Simulation summary

Within HSE06, YZrNi4Al2 in P-6m2 is found to have a calculated energy band gap of 0.0 eV.
orthorhombic Sr₃P₄(110) grown on tetragonal BaCu₂O₂(001) was studied in r²SCAN+rVV10 with HSE06 band edges, where its valence-band offset (Sr₃P₄ minus BaCu₂O₂) equals 1.00 eV and its conduction-band offset (Sr₃P₄ minus BaCu₂O₂) equals -0.0818 eV.
the (001) barite-type TlO₄Cl surface (11.2 Å film) was studied in HSE06, where its surface formation energy equals 0.1 J/m2.
TiEu₂O₅ in Pnma (at 300 K) was studied in r2SCAN, where its median group velocity v_g of the heat carriers in the most thermally resistive direction equals 2.8 km s⁻¹ and its median heat-carrier lifetime in the least thermally conductive direction equals 26 ps.
AlLa₄Si₃ in Pmm2 was studied in r2SCAN (remark: metallic, and in good metals electrons carry most of the heat), where its B/G equals 1.54, its longitudinal sound velocity equals 4.77 km s⁻¹, its S-wave velocity V_S equals 2.81 km s⁻¹, its v_m equals 3.11 km s⁻¹, its Debye temperature equals 310 K and its amorphous limit of the lattice thermal conductivity equals 0.64 W m-1 K-1.
EuLa₂B₁₀O₁₉ in C2 was studied in r2SCAN, where its saturation magnetic polarisation J_s equals 0.24 T.
SnIn₂I₂Br₂ in C2/m was studied in r²SCAN+rVV10, where its E above hull equals 48 meV/atom, its E_coh equals 2.70 eV per atom, its density ρ equals 4.96 g/cc and its formation energy per atom including spin-orbit coupling equals -0.597 eV per atom.
Within r²SCAN+U shifted to the HSE06 gap, NaMn(SO4)2 in C2/m is found to have a n (λ = 589 nm, E at 23° to b) of 1.72, a n (λ = 589 nm, E at 27° to c) of 1.73 and a real part of the refractive index at 589 nm with the electric field 21° off the a axis of 1.89.
Within r2SCAN, Zn₃Ir₃Mg₂ in Amm2 is found to have a reflectivity for light of wavelength 450 nm of 48 %, a reflectivity for light of wavelength 550 nm of 52 %, a reflectivity for light of wavelength 633 nm of 54 % and a reflectivity for light of wavelength 650 nm of 55 %.
Within r²SCAN with HSE06's shift, non-crystalline Ge₁₈Sb₂₄S₅₈ (at.%) (remark: a learned potential made the glass) is found to have a RI at 1550 nm of 2.648.
Within r2SCAN, C₆H₆GaIO₂ in P-1 (remark: doubtful) is found to have a reciprocal of the direction-averaged inverse hole effective mass of 3.152 mₑ.
Within r²SCAN+rVV10, CrRbTe₂ in R3m is found to have a magnetic ordering (Curie) temperature of 149 K, a mean-field estimate of the ordering temperature of 403 K, a Weiss temperature θ_W of 403 K and a spin-wave bandwidth of 106 meV.